{"formula": "Ti6VAl5", "sg": "#10", "xc": "DFT-r2SCAN", "compression modulus [GPa]": 114}
{"formula": "L12 FePd3", "sg": "#221", "case": "neutral vacant palladium site, Pd-rich", "xc": "DFT-r2SCAN", "E_f [eV]": 1.51}
{"formula": "Ga7AlSb4As4", "sg": "P-42m", "xc": "r2SCAN+rVV10", "compression modulus [GPa]": 64}
{"formula": "YSc2In3Se6", "sg": "#12", "xc": "r2SCAN+rVV10", "rate of change of the band gap with pressure [meV/GPa]": -121, "calculated derivative of the band gap with respect to ln V [eV]": 5.54, "calculated logarithmic volume derivative of the minimum direct bandgap [eV]": 2.30, "bulk modulus of elasticity [GPa]": 45.8}
{"formula": "C9H6O7Sr", "sg": "P-1", "case": "electrons", "xc": "HSE06 + SOC", "remark": "The electrons are so heavy that they may hop rather than move in bands, which the calculation assumes", "peak τ-scaled power factor σS²/τ at 300 K [×10¹⁰ W/(m K² s)]": 2.6, "peak τ-scaled power factor σS²/τ at 600 K [×10¹⁰ W/(m K² s)]": 2.0, "peak τ-scaled power factor σS²/τ at 900 K [×10¹⁰ W/(m K² s)]": 1.5}
{"formula": "KSrPS4", "sg": "#62", "xc": "r2SCAN+rVV10", "isochoric specific heat capacity (298 K) [J/g·K]": 0.539}
{"formula": "Al2CO (aluminium monoxycarbide)", "sg": "#115", "case": "at 300 K", "xc": "DFT-r2SCAN", "cutoff frequency for 50% of the phonon heat transport [cm^-1]": 184, "cutoff frequency for 90% of the phonon heat transport [cm^-1]": 347}
{"formula": "GaPO4·H2O", "sg": "#15", "xc": "DFT-r2SCAN", "nearest-neighbour bond length d(H–O) [angstrom]": 1.01, "nearest-neighbour bond length d(P–O) [angstrom]": 1.52, "nearest-neighbour bond length d(Ga–O) [angstrom]": 1.89}